Computed values

compound; space group; case; method; specific surface energy [J m⁻²]
ZnSO4; Pnma; (110) surface, ending in O over O and O; r²SCAN; 0.51